Simulation summary

We ran r²SCAN+rVV10 on a sheet of MnS2 (space group P63mc) (1 layer) and found that its largest spin moment on one atom is 3.151 μB.
When cubic MnTiF6 (space group Fm-3m, #225) (-1.5% biaxial strain in the (111) plane) is calculated with PBEsol (remark: doubtful), the hole mass (harmonic mean over directions) is 1.371 m_e.
When a V_{Sn} center in cubic SnS2 (space group Fd-3m, #227) (in the growth that favours it most) is calculated with r²SCAN with HSE06 band edges, the formation energy with Fermi level at valence band top (charge -2) is 6.34 eV and the formation energy with Fermi level at valence band top (charge -4) is 10.47 eV.
When rhombohedral In2SiO (space group R-3m, #166) is calculated with HSE06 (remark: doubtful), the density of states within about 0.2 eV of the Fermi level is 0.242 states/eV per atom.
We ran r2SCAN on orthorhombic BaCuV2O7 (space group Pnma, #62) and found that its formation energy is -2.48 eV/atom.
We ran r2SCAN on the (V_{O} + Sc_{Hf}) complex in HfZrO4 (space group Pc, #7) (an ordered alloy) and found that its transition level above valence band (+2/+1) is -0.22 eV, its transition level above valence band (+1/0) is 3.25 eV, its transition level above valence band (0/-1) is 3.49 eV, its transition level above valence band (-1/-2) is 4.45 eV and its transition level above valence band (-2/-3) is 4.59 eV.
When tetragonal RbFeIrAs2 (space group I-4m2, #119) is calculated with r2SCAN, the electrons per atom (filled shells, As 4s) is 1.7, the band centre from the Fermi level (filled shells, As 4s) is -11.57 eV, the electrons per atom (filled shells, As 4p) is 3.8 and the band centre from the Fermi level (filled shells, As 4p) is -3.79 eV.
We ran r2SCAN on a melilite-type Ca2MgSi2O7(001) slab (terminated by a half layer of Ca, with 2 O beneath) and found that its tensile surface stress averaged over directions is -2.1 N/m.
When Ag3PO4 (space group R3c) is calculated with r2SCAN, the largest clamped film e31f is 0.76 C/m² and the largest harvesting figure is 4.5 GPa.
When tetragonal CsPb(BF4)Cl2 (space group P-4m2, #115) is calculated with r²SCAN shifted to the HSE06 gap, the refractive index at long wavelengths is 1.70, the electronic permittivity is 2.88, the refractive index at 589 nm is 1.74, the birefringence at long wavelengths is 0.149, the birefringence at 589 nm is 0.179 and the Abbe number is 24.
When rhombohedral MgNiMn3O8 (space group R-3m, #166) is calculated with HSE06, the sizes of the largest moments within atomic spheres (Mn) is 2.70 μB and the sizes of the largest moments within atomic spheres (Ni) is 1.71 μB.
We ran PET-OMAD-S (machine-learned potential) on monoclinic NaCl2 (space group C2/m, #12) and found that its volume is 24.7 Å³/atom.